First-principles data

At the r²SCAN+rVV10 level, Fd-3m LiGa(100) deposited on P212121 Rb2S5(001) shows a shortest interatomic distance across the interface of 2.32 Å and an interface dipole (ID) of 0.84 eV.
According to r²SCAN+rVV10 shifted to the HSE06 gap, Sr2TbPaP4 in P2/m, no. 10 (remark: 4f levels left out) has a calculated blueshift of the absorption onset from the bandgap of 0.18 eV, a direct absorption onset at α = 10 μm⁻¹ of 1.54 eV, a direct absorption coefficient at 589 nm of 34 per μm and an ideal solar cell efficiency for a 0.5 μm thick absorber with direct absorption only of 20.4 %.
At the r²SCAN + spin-orbit coupling level, Mg2SnGeP4 in I-4, no. 82 shows an intrinsic a-axis thermopower at 900 K of -109 uV/K and an intrinsic Scc(900 K) of -85 uV/K.
According to DFT (r2SCAN), In2GeTe in I-42d, no. 122 has a r2SCAN electronic dielectric constant of 14.20.
According to HSE06 + spin-orbit coupling, LiSbS2 in C2/c has a number density of carriers of each sign without doping at 600 K of 5.5e+15 cm^-3 and a number density of carriers of each sign without doping at 900 K of 2e+17 cm^-3.
At the DFT (r2SCAN) level, RhPd15Cu4 in P4/mmm shows a ⟨q_Bader⟩(Rh) of 0.14 e, a ⟨q_Bader⟩(Pd) of -0.09 e and a ⟨q_Bader⟩(Cu) of 0.31 e.
According to r²SCAN+rVV10 shifted to the HSE06 gap, RbLi2BiI6 in R-3, no. 148 has a direct absorption onset at α = 1 μm⁻¹ of 3.82 eV, a calculated blueshift of the absorption onset from the bandgap of 0.13 eV, a direct absorption onset at α = 10 μm⁻¹ of 3.83 eV, a direct absorption coefficient at 589 nm of 0.00 per μm and an ideal solar cell efficiency for a 0.5 μm thick absorber with direct absorption only of 0.2 %.
According to DFT (r2SCAN), Lu2ZnN in Cmcm, no. 63 has a ΔEf of -1.11 eV/atom.
At the DFT (r2SCAN) level, MnNiAl2 in P-3m1, no. 164 shows a ΔEf of -0.44 eV/atom.
At the r²SCAN with HSE06 band edges level, an O atom occupying a N lattice site in Ca(N3)2 in Fddd, no. 70 (Wyckoff position 32h (0.03, 0.31, 1.0)) shows a charge-state transition level (+/0) referenced to the VBM of 1.79 eV, a charge-state transition level (+/0) under the CBM of 2.97 eV, a charge-state transition level (0/-) referenced to the VBM of 2.55 eV and a charge-state transition level (0/-) under the CBM of 2.21 eV.
At the r²SCAN+U level, Co(PO4)(OH) in P-1 shows a H–O nearest-neighbor distance of 0.99 Å, a P–O nearest-neighbor distance of 1.52 Å and a Co–O nearest-neighbor distance of 1.83 Å.
At the r²SCAN+rVV10 with HSE06 band edges level, a S atom occupying an O lattice site in C20H14N2O2 in P-1, no. 2 (Wyckoff 2i, x = 0.41, y = 0.47, z = 0.73, at equilibrium with the decomposition phases) shows a formation energy ΔEf with the Fermi level at the center of the bandgap of 0.49 eV.
At the DFT (r2SCAN) level, the (001) surface of LaZn2AlGe in P4/nmm (ending in half a plane of La over Zn and, on the other side, ending in half a plane of La over Ge) shows an avg. surface energy γs of 1.30 J/m^2 and a mean tensile surface stress averaged over in-plane directions of 0.9 N/m.
According to r²SCAN+rVV10, Ba3Pt2Sb3 in Cmcm has a bulk elastic modulus of 50 GPa.
At the r²SCAN+rVV10 level, Y4AlTe3 in Cmmm, no. 65 shows a mean imaginary dielectric constant ε₂ due to interband transitions at wavelengths of 800 to 2500 nm of 16.
According to hybrid DFT (HSE06), Rh3SnTe5 in P2/m, no. 10 has a calculated bandgap of 0.00 eV.